Calculated properties

Compound & Space group & Theory & Formation energy [eV/atom] \\
\hline
In4Ga2Bi & Cmmm & DFT-r2SCAN & 0.06 \\